Simulation summary

B2Cr2In (No. 65) was studied in OFR2, where its volume of the conventional unit cell (10 atoms) equals 106.3 Å³ and its volume per atom equals 10.63 Å³. CsCuO (Pnma) was studied in r2SCAN+U, where its unit cell volume equals 303.5 Å³ and its number of atoms in the cell equals 12. GeHfSe8Si2 (No. 35) was studied in MACE-MPA-0 (machine-learned potential), where its volume of the unit cell (24 atoms) equals 566.5 Å³. Within PET-OMAD-S (machine-learned potential), Al3Cu2Ni (No. 123) is found to have a unit-cell volume (Z = 1) of 74.78 Å³. GeMnPd (No. 62) was studied in r²SCAN, where its conventional cell volume equals 185.5 Å³ and its number of atoms in the cell equals 12. S2Sn3Te (No. 164) was studied in PET-MAD-S 1.6 (machine-learned potential), where its cell volume (Z = 1) equals 162.9 Å³. Within GGA-PBEsol, As2Ga3P (No. 186) is found to have a cell volume V of 261.2 Å³ and a number of atoms in the cell of 12. CaKP (No. 216) was studied in r²SCAN, where its volume of the conventional unit cell (Z = 4) equals 368.4 Å³. Within r2SCAN+rVV10, LaO5W (No. 2) is found to have a volume of the conventional unit cell of 360.4 Å³, a number of formula units Z of 4 and a volume per atom of 12.87 Å³. FeNiPdPt (No. 47) was studied in EAM (force field), where its conventional cell volume equals 51.48 Å³ and its number of atoms in the cell equals 4. Mg3O12Si2Sn2Zn (No. 1) was studied in r²SCAN, where its cell volume equals 222.7 Å³, its number of formula units Z equals 1 and its volume per atom equals 11.14 Å³. Within PET-OMat-S (machine-learned potential), Mo2Ge3 (C2/m) is found to have a unit-cell volume (10 atoms) of 156.1 Å³. Within r2SCAN+D3(BJ), AlGa4P5 (No. 44) is found to have a unit cell volume of 401.1 Å³ and a number of formula units Z of 2. Cl2Cs2F4Pt (No. 139) was studied in PET-MAD-S 1.6+D3(BJ) (machine-learned potential), where its cell volume V (18 atoms) equals 398.4 Å³. Within SevenNet-0 (machine-learned potential), Al8AsP3Sb4 (No. 160) is found to have a cell volume V (hexagonal axes, 48 atoms) of 1211 Å³. AsCu3Mn (No. 129) was studied in r2SCAN+rVV10, where its cell volume (10 atoms) equals 132.1 Å³. AlP3Sr3 (No. 64) was studied in r2SCAN+rVV10, where its unit-cell volume (Z = 8) equals 1484 Å³ and its volume per atom equals 26.50 Å³. perovskite LaO3Rh was studied in GGA-PBEsol, where its cell volume equals 245.1 Å³ and its number of atoms in the cell equals 20. Within r²SCAN, AlCuPt2 (No. 47) is found to have a unit cell volume (4 atoms) of 55.05 Å³ and a volume per atom of 13.76 Å³. Within GGA-PBE, MoO7Sr3Zr (No. 107) is found to have a cell volume V of 349.4 Å³, a number of formula units Z of 2 and a volume per atom of 14.56 Å³. Within HSE06, K2TiTeO6 (Fm-3m) is found to have a unit cell volume of 472.5 Å³ and a number of formula units Z of 4. BiGeTe3 (P-31c) was studied in r2SCAN+rVV10, where its volume of the unit cell equals 678.2 Å³ and its number of formula units Z equals 4. Within r²SCAN, CN4Nb2Ta3 (No. 156) is found to have a unit cell volume (10 atoms) of 109.3 Å³. AlAu2Cu9 (No. 164) was studied in r2SCAN+D4, where its unit cell volume (Z = 1) equals 151.4 Å³ and its volume per atom equals 12.61 Å³. CsCl-type CoZr was studied in r2SCANh, where its unit cell volume equals 33.72 Å³ and its number of atoms in the cell equals 2. Within r²SCAN, AgCaI3 (No. 12) is found to have a cell volume of 1629 Å³ and a number of formula units Z of 8. PdAu5 (Cmmm) was studied in r2SCAN+rVV10, where its unit-cell volume (Z = 2) equals 201.1 Å³. Within GFN1-xTB (tight binding), S3Se5Ti2W2 (No. 156) is found to have a unit cell volume of 215.8 Å³, a number of atoms in the cell of 12 and a volume per atom of 17.98 Å³. Hf2O8SnZr (No. 25) was studied in GGA-PBEsol, where its conventional cell volume equals 133.8 Å³, its number of atoms in the cell equals 12 and its volume per atom equals 11.15 Å³. IPSrZr (No. 160) was studied in PET-OMat-S (machine-learned potential), where its unit cell volume (hexagonal axes) equals 330.5 Å³, its number of atoms in the cell equals 12 and its volume per atom equals 27.54 Å³. Within SevenNet-l3i5 (machine-learned potential), Cd4S5Zn (No. 119) is found to have a conventional cell volume of 497.8 Å³, a number of atoms in the cell of 20 and a volume per atom of 24.89 Å³. Within r2SCAN+D3(BJ)-ATM, AlIn2N4Sc (No. 12) is found to have a unit cell volume of 178.8 Å³ and a number of formula units Z of 2.